Sn2Si2CGe3 [Amm2] was studied in PET-OMat-S (machine-learned potential), where its cell volume (Z = 2) equals 353.4 Å³ and its volume per atom equals 22.08 Å³.
Within SCAN, Hf3Nb2Se10 [I4/mmm] is found to have a volume of the unit cell of 670.5 Å³ and a number of atoms in the cell of 30.
CdZn2S3 [Cc] was studied in HSE06, where its cell volume equals 519.1 Å³ and its number of formula units Z equals 4.
Within MACE-MPA-0 (machine-learned potential), HfNi2Si2 [I4/mmm] is found to have a unit-cell volume of 136.4 Å³, a number of formula units Z of 2 and a volume per atom of 13.64 Å³.
Within AM05, IrRu3 [Pmmm] is found to have a unit cell volume of 53.49 Å³ and a number of atoms in the cell of 4.
Within r2SCAN+rVV10, SrZrBi [P4/nmm] is found to have a cell volume V (6 atoms) of 181.7 Å³.
Within PET-OMat-S (machine-learned potential), Sr2FeWO6 [Fm-3m] is found to have a volume of the unit cell of 518.1 Å³, a number of formula units Z of 4 and a volume per atom of 12.95 Å³.
Bi2Se3 [P-3m1] was studied in rVV10, where its conventional cell volume equals 153.4 Å³, its number of formula units Z equals 1 and its volume per atom equals 30.69 Å³.
NbO2 [R-3m] was studied in PBE+D3(BJ), where its cell volume V (hexagonal axes, Z = 3) equals 105.8 Å³.
Within r2SCAN, ZrMn2Ni9 [P4/mmm] is found to have a unit cell volume (12 atoms) of 141.4 Å³.
Sc7Pd3 [P6_3mc] was studied in r2SCAN, where its unit cell volume (Z = 2) equals 432.2 Å³.
CuPt-ordered In2AsSb was studied in PBEsol, where its unit-cell volume (hexagonal axes) equals 377.0 Å³ and its number of formula units Z equals 3.
Cs3Pt2Au2Ga [Pmmn] was studied in r2SCAN, where its cell volume equals 518.1 Å³ and its number of formula units Z equals 2.
Cd3ZnS3Te [P3m1] was studied in HISS, where its unit-cell volume equals 206.8 Å³ and its number of formula units Z equals 1.
KZr2V3O12 [R-3c] was studied in r2SCAN, where its unit-cell volume (hexagonal axes, 108 atoms) equals 1832 Å³.
Within PBEsol, TiNi3Al2 [P-3m1] is found to have a volume of the conventional unit cell (Z = 1) of 72.90 Å³ and a volume per atom of 12.15 Å³.
Within r2SCANh, BaCuS3 [P2_1/c] is found to have a conventional cell volume (20 atoms) of 492.4 Å³.
Within PET-OMat-S (machine-learned potential), Mg4RhPd2Au [R-3m] is found to have a conventional cell volume (hexagonal axes, Z = 3) of 390.5 Å³.
Within r2SCAN+D4, PtTe [R-3m] is found to have a unit cell volume (hexagonal axes, 12 atoms) of 276.4 Å³.
Within r2SCAN, Sr3Al2ZrO8 [P-3m1] is found to have a volume of the conventional unit cell (14 atoms) of 195.0 Å³ and a volume per atom of 13.93 Å³.
Zr2Cr3Si5 [Ibam] was studied in r2SCAN, where its cell volume V (40 atoms) equals 585.6 Å³.
Within MACE-MPA-0 (machine-learned potential), HfZr2TiO8 [I-42m] is found to have a unit cell volume of 273.4 Å³ and a number of formula units Z of 2.
Cu2OSe [Cmcm] was studied in r2SCAN, where its unit cell volume (16 atoms) equals 221.8 Å³ and its volume per atom equals 13.86 Å³.
Sn2P2Te5 [P-3m1] was studied in r2SCAN+rVV10+SOC, where its unit cell volume (Z = 1) equals 255.0 Å³.
Within r2SCAN, Y3Li4Ge4 [Immm] is found to have a unit cell volume of 412.4 Å³ and a number of atoms in the cell of 22.
ScP2S4I [P4/mmm] was studied in PET-MAD-S 1.6 (machine-learned potential), where its volume of the unit cell (Z = 1) equals 196.3 Å³.
Within HSE06, CaCo2SiGa [I4mm] is found to have a cell volume of 156.1 Å³ and a number of atoms in the cell of 10.
Within r2SCAN-L, Ta4AlSi [I422] is found to have a unit cell volume (12 atoms) of 198.5 Å³.
Ta2V3Nb [R-3m] was studied in r2SCAN, where its unit cell volume (hexagonal axes) equals 284.3 Å³ and its number of atoms in the cell equals 18.
Ba2CuNbO6 [Fm-3m] was studied in HSE06, where its cell volume V equals 516.8 Å³ and its number of formula units Z equals 4.
Within HSE06, LiCd2InTe4 [I-42m] is found to have a volume of the unit cell (16 atoms) of 548.0 Å³.
Within HSEsol, CaYAu2Ge2 [P-3m1] is found to have a unit cell volume (6 atoms) of 126.0 Å³.